DFT results

crystal  space group  method  in-plane electron effective mass m*_ab [m0]  m_e*[001] [m0]
trigonal CsMgAsCl6  P312, no. 149  r²SCAN+rVV10  2.4  2.5